At the DFT-PBE level, Al3NiTa2 (No. 194) shows a unit cell volume (Z = 2) of 178.1 Å³.
According to DFT-PBE, Al7Co4Rh (No. 47) has a unit-cell volume of 179.2 Å³, a number of atoms in the cell of 12 and a volume per atom of 14.94 Å³.
According to DFT-r2SCAN, Ti4AlC2 (Cmcm) has a unit cell volume of 369.9 Å³ and a number of atoms in the cell of 28.
At the SevenNet-0 (machine-learned potential) level, O6Pb2SnZr (No. 25) shows a volume of the conventional unit cell of 147.3 Å³ and a number of formula units Z of 1.
At the SevenNet-l3i5 (machine-learned potential) level, TiPtSi2 (Pmn21) shows a unit cell volume of 118.5 Å³ and a number of atoms in the cell of 8.
At the DFT-r2SCAN level, Mn2Co2RhSb (P4/nmm) shows a cell volume V of 162.2 Å³, a number of atoms in the cell of 12 and a volume per atom of 13.52 Å³.
At the MACE-MPA-0 (machine-learned potential) level, MnPt12Ti3 (No. 229) shows a unit cell volume of 490.2 Å³ and a number of formula units Z of 2.
At the DFT-PBEsol level, F6SnZn (No. 148) shows a unit cell volume (hexagonal axes, 24 atoms) of 329.1 Å³ and a volume per atom of 13.71 Å³.
According to r2SCAN+U+rVV10, Bi10MnTe7 (No. 164) has a unit cell volume (36 atoms) of 1222 Å³.
At the SevenNet-0 (machine-learned potential) level, ordered AlAs0.8Sb0.2 (No. 160) shows a unit cell volume (hexagonal axes) of 740.8 Å³ and a number of atoms in the cell of 30.
At the DFT-PBE level, delafossite AgO2Sc (No. 166) shows a unit cell volume (hexagonal axes, Z = 3) of 170.1 Å³.
According to TM, ordered Ga0.4Al0.2In0.4As (No. 160) has a cell volume (hexagonal axes, 30 atoms) of 741.5 Å³.
At the r2SCAN+rVV10 level, BiIO7S (No. 14) shows a unit cell volume (40 atoms) of 524.4 Å³.
At the LAK level, 4H-Si (P63/mmc) shows a unit-cell volume (8 atoms) of 162.9 Å³.
At the DFT-r2SCAN level, CuHfSe3Tl (No. 63) shows a conventional cell volume (24 atoms) of 572.2 Å³.
At the DFT-r2SCAN level, PbZnGeO4 (Cc) shows a cell volume V (Z = 4) of 426.4 Å³ and a volume per atom of 15.23 Å³.
According to DFT-r2SCAN, TlGdO2 (R-3m) has a unit cell volume (hexagonal axes) of 209.4 Å³, a number of formula units Z of 3 and a volume per atom of 17.45 Å³.
At the r2SCAN+U+rVV10 level, Cl8FeOs (No. 71) shows a cell volume V of 473.2 Å³, a number of formula units Z of 2 and a volume per atom of 23.66 Å³.
According to rev-vdW-DF2, Ga2Mg2Te5 (No. 164) has a volume of the conventional unit cell (Z = 1) of 271.5 Å³.
According to DFT-PBEsol, In4Ir3Rh (No. 229) has a cell volume of 263.7 Å³ and a number of formula units Z of 2.
According to DFT-r2SCAN, Ge3PtSc3 (No. 12) has a unit cell volume of 517.2 Å³, a number of formula units Z of 4 and a volume per atom of 18.47 Å³.
At the DFT-r2SCAN level, Se3SnZn (No. 148) shows a cell volume V (hexagonal axes) of 772.6 Å³ and a number of formula units Z of 6.
According to DFT-r2SCAN, HfMn6Sn6 (No. 191) (remark: doubtful) has a unit cell volume (Z = 1) of 244.0 Å³.
At the DFT-r2SCAN level, F8GdLi2Nd (No. 82) shows a unit cell volume of 305.0 Å³ and a number of atoms in the cell of 24.